Crystal; Symmetry; Functional; Lowest zone-center optical phonon frequency (negative if imaginary) [cm^-1]
monoclinic Cs1 I4 K2 Rb1; #10; HSE; 26.13